First-principles data

| crystal | space group | method | vibrational contribution to the free energy at 50 K [meV atom⁻¹] | vibrational contribution to the free energy at 100 K [meV atom⁻¹] | vibrational contribution to the free energy at 200 K [meV atom⁻¹] | vibrational contribution to the free energy at 298 K [meV atom⁻¹] | vibrational contribution to the free energy at 600 K [meV atom⁻¹] | vibrational contribution to the free energy at 1000 K [meV atom⁻¹] |
|---|---|---|---|---|---|---|---|---|
| Eu2FeH6 | Fm-3m | r²SCAN | 140 | 138 | 130 | 117 | 53 | -74 |
| AgZnPdF6 | C2/c | r²SCAN | 43 | 40 | 24 | -2 | -120 | -335 |
| CaBiCuS3 | P2_1/m | r²SCAN | 28 | 24 | 2 | -30 | -172 | -420 |
| Bi4GeTe6S | P-3m1 | r²SCAN+rVV10 | 15 | 6 | -26 | -71 | -252 | -552 |